Calculations on orthorhombic GdMnGe (Pnma) with r²SCAN yield a net moment per formula unit of 0.00 μB.

Calculations on AlNiF6 (R-3) with r²SCAN (remark: doubtful: two programs disagree under PBEsol; other calculations of this phase find no net moment) yield a net moment per formula unit of 3.00 μB.

With rev-vdW-DF2, we obtain for rhombohedral SrAuI (R3̄m) a net moment per formula unit of 0.00 μB.

Calculations on Ba3MgPt2O9 (P63/mmc) with r²SCAN yield a net moment per formula unit of 2.00 μB.

Calculations on Mn7Ge (Fm-3m) with HSE06 (remark: another spin order may be lower) yield a net moment per formula unit of 28.94 μB.

With r2SCAN+rVV10, we obtain for ZrTaV2Se6 (P-3c1) (remark: the magnetic order is undecided) a net moment per formula unit of 0.49 μB.

Calculations on tetragonal Cu₄HfTe₄ (I4̄2m) with r2SCAN+rVV10 yield a net moment per formula unit of 0.00 μB.

Calculations on trigonal Pt₃CuSn₄ (P3̄m1) with r²SCAN yield a net moment per formula unit of 0.00 μB.

Calculations on helvite (Be₃Mn₄Si₃O₁₂S) with PBE+D3 (remark: D3 may have made this false; in its own antiferromagnetic order) yield a net moment per formula unit of 0.00 μB.

With PBE, we obtain for Mo3NbO8 (P2/m) (remark: another spin order may be lower) a net moment per formula unit of 6.86 μB.

With r2SCAN+rVV10, we obtain for Bi2ScS4Br (P21/m) a net moment per formula unit of 0.00 μB.

Calculations on orthorhombic WMoN₄ (Pmmn) with r²SCAN yield a net moment per formula unit of 0.00 μB.

Calculations on BaCdS2 (Pnma) with r2SCAN+rVV10 yield a net moment per formula unit of 0.00 μB.

Calculations on Mn2AlIn (P4/mmm) with LDA (remark: another spin order may be lower) yield a net moment per formula unit of 6.17 μB.

With r²SCAN, we obtain for hexagonal Y₂NiZnSi₂ (P6̄m2) a net moment per formula unit of 0.00 μB.

Calculations on orthorhombic Ti₃ON (Imm2) with r²SCAN yield a net moment per formula unit of 0.00 μB.

With HSE06+D3, we obtain for HgCdTe2 (R3m) a net moment per formula unit of 0.00 μB.

Calculations on monoclinic VMo₂PtTe₈ (P2/m) with optB88-vdW (remark: another spin order may be lower) yield a net moment per formula unit of 1.62 μB.

With r2SCAN+U, we obtain for cubic SrCu₃Mn₄O₁₂ (Im3̄) a net moment per formula unit of 9.0 μB.

With r2SCAN+SOC, we obtain for cubic Co₂InGe (Fm3̄m) a net moment per formula unit of 1.66 μB.

With r²SCAN, we obtain for monoclinic BeCN₂ (P2₁/c) a net moment per formula unit of 0.00 μB.

With PBE, we obtain for cubic Mn₆Ni₄Zn₃ (I4̄3m) (remark: another spin order may be lower) a net moment per formula unit of 23.09 μB.

With r²SCAN, we obtain for triclinic TlCu₅Se₃ (P1) a net moment per formula unit of 0.00 μB.

With r²SCAN, we obtain for cubic Sr₂GeReO₆ (Fm3̄m) a net moment per formula unit of 0.00 μB.